## Cd1 Mg2 Sb6 Sr3 Zn3 (space group Cm, no. 8)
r2SCAN meta-GGA results
total spin moment: 0.00 μB/formula unit

## Co4 Ge3 Ti1 (space group P4/mmm, no. 123)
r2SCAN meta-GGA results
total spin moment: 3.90 μB/formula unit

## B4 Cr1 Mn1 (space group Pmmm, no. 47)
r2SCAN meta-GGA results
remark: not the ground state
total spin moment: 1.72 μB/formula unit

## O18 Re1 Sr6 V5 (space group P4/mmm, no. 123)
r2SCAN meta-GGA results
remark: the magnetic order is undecided
total spin moment: 0.00 μB/formula unit